DFT results

Task: estimate the PBEsol result for CuCr5Se8 [F-43m].
Answer: unit cell volume 1102 Å³, number of formula units Z 4 and volume per atom 19.68 Å³

Task: estimate the HSE06 result for Li2HgSiSe4 [I-42m].
Answer: unit-cell volume 383.5 Å³ and number of formula units Z 2

Q: What does PBEsol give for Pd4Ge [P-1]?
A: The unit-cell volume (Z = 2) is 145.7 Å³.

Q: What does HSE06 give for LiV(PO4)F [P-1]?
A: The volume of the conventional unit cell is 175.5 Å³ and the number of atoms in the cell is 16.